DFT results

DFT-HSE06 predicts that a missing O atom in FOY in P2₁/c (remark: further charges may be stable) has an ε(1-/2-) − E_v of 6.41 eV and an E_c − ε(1-/2-) of 0.24 eV.
r2SCAN with HSE06 band edges gives the H interstitial in As₃Ga₅S₃ in Pmm2 an ε(1+/1-) − E_v of 1.47 eV and an E_c − ε(1+/1-) of 0.24 eV.
r2SCAN with HSE06 band edges predicts that Li on Mg's site in Cu2MgO4 in I41/a has an ε(1+/1-) − E_v of 0.77 eV and an E_c − ε(1+/1-) of 1.35 eV.
r2SCAN with HSE06 band edges gives Zn-site Al in O₄SnZn₂ in P4₁22 (site 4a: 0 0.22 0) an ε(1+/0) − E_v of 3.23 eV and an E_c − ε(1+/0) of 0.03 eV.
DFT-HSE06 predicts that Zr-site Pb in melt-quenched amorphous Zr–O (33.3 at.% Zr and 66.7 at.% O) (mean of the individual site values) (remark: this method failed its lab check; a learned potential made the glass; the carrier often lies away from the defect) has an ε(1+/0) − E_v of 0.93 eV and an E_c − ε(1+/0) of 4.28 eV.
DD-RSH-CAM predicts that O-site C in O₉P₂Th₂ in Cmce (Wyckoff position 16g (0.17, 0.18, 0.42)) (remark: further charges may be stable) has an ε(4+/2+) − E_v of 3.22 eV, an E_c − ε(4+/2+) of 6.04 eV, an ε(2+/0) − E_v of 4.47 eV, an E_c − ε(2+/0) of 4.79 eV, an ε(0/1-) − E_v of 5.35 eV and an E_c − ε(0/1-) of 3.91 eV.
DD-RSH-CAM gives a Ga interstitial in Bi₃Ga₅O₁₂ in Ia3̄d an ε(3+/1+) − E_v of 3.62 eV and an E_c − ε(3+/1+) of 1.53 eV.
r2SCAN with HSE06 band edges predicts that S-site N in Cu₂S₄SiZn in Pc (site 2a: 0.16 0.17 0.5) (remark: further charges may be stable) has an ε(0/1-) − E_v of 0.72 eV and an E_c − ε(0/1-) of 2.34 eV.
DFT-HSE06 predicts that an O interstitial in melt-quenched amorphous La–Hf–O (18.2 at.% La, 18.2 at.% Hf and 63.6 at.% O) (mean of the individual site values) (remark: this method failed its lab check; a learned potential made the glass) has an ε(0/2-) − E_v of 1.75 eV and an E_c − ε(0/2-) of 3.58 eV.
r2SCAN with HSE06 band edges gives Si-site Mg in β-N₄Si₃ (remark: further charges may be stable) an ε(1-/2-) − E_v of 1.61 eV and an E_c − ε(1-/2-) of 4.15 eV.
DFT-HSE06 gives S-site Cl in P₆S₁₈Zn₄ in C2/m (Wyckoff position 8j (0.08, 0.35, 0.34)) (remark: further charges may be stable) an ε(1+/1-) − E_v of 1.61 eV and an E_c − ε(1+/1-) of 1.16 eV.
DD-RSH-CAM predicts that Ga-site Mg in AsGa₄Sb₃ in P4̄3m has an ε(0/1-) − E_v of 0.02 eV and an E_c − ε(0/1-) of 0.45 eV.
PBE0 gives a pair made of Sc-site Al and Sc-site Mg in cubic O₃Sc₂ (remark: the host may rearrange around Al_Sc–Mg_Sc(+1); the host may rearrange around Al_Sc–Mg_Sc(+2)) an ε(2+/1+) − E_v of 0.76 eV.
r2SCAN+rVV10 with HSE06 band edges predicts that Al on Sn's site in Ag2HgSnTe2S2 in C2 has an ε(0/1-) − E_v of 0.12 eV and an E_c − ε(0/1-) of 0.53 eV.
DFT-HSE06 gives a missing Cd atom in Cd₃MgTe₄ in P4̄3m (remark: further charges may be stable) an ε(2+/0) − E_v of 0.37 eV, an E_c − ε(2+/0) of 1.62 eV, an ε(0/2-) − E_v of 0.70 eV and an E_c − ε(0/2-) of 1.30 eV.
r2SCAN with HSE06 band edges gives a missing Mg atom in MgSc₂Se₄ spinel an ε(2+/2-) − E_v of 0.40 eV and an E_c − ε(2+/2-) of 1.63 eV.
PBE0 gives La-site Si in hexagonal La₂O₃ an ε(1+/1-) − E_v of 5.05 eV.
r2SCAN with HSE06 band edges gives a missing Al atom in Al₂O₇Si₂ in C2/c an ε(2-/3-) − E_v of 3.56 eV and an E_c − ε(2-/3-) of 3.63 eV.
r2SCAN+rVV10 with HSE06 band edges predicts that the Li interstitial in Sc₂Te₃ in Fddd has an ε(1+/0) − E_v of 0.59 eV and an E_c − ε(1+/0) of 0.01 eV.
r2SCAN with HSE06 band edges gives an O interstitial in BiO₇Y₃ in P1̄ an ε(2+/0) − E_v of 0.72 eV, an E_c − ε(2+/0) of 2.33 eV, an ε(0/2-) − E_v of 1.82 eV and an E_c − ε(0/2-) of 1.23 eV.
r2SCAN with HSE06 band edges gives Li on Ca's site in CaAgScS3 in P21/m an ε(0/1-) − E_v of 0.02 eV and an E_c − ε(0/1-) of 1.54 eV.
DFT-HSE06 gives Sb-site C in chalcopyrite GeMgSb₂ an ε(0/1-) − E_v of 0.02 eV and an E_c − ε(0/1-) of 0.98 eV.
DD-RSH-CAM gives a Hg interstitial in cinnabar HgTe (remark: further charges may be stable) an ε(2+/1+) − E_v of 0.92 eV, an E_c − ε(2+/1+) of 0.02 eV, an ε(1+/0) − E_v of 0.94 eV and an E_c − ε(1+/0) of 0.00 eV.
DD-RSH-CAM predicts that B-site Si in dolomite-type B₂BaO₆Ti (remark: further charges may be stable; The perfect crystal gains by a distortion that a defect or a carrier set off in another calculation, so it is probably unstable at 0 K, and these numbers are for the undistorted form) has an ε(1+/0) − E_v of 3.96 eV.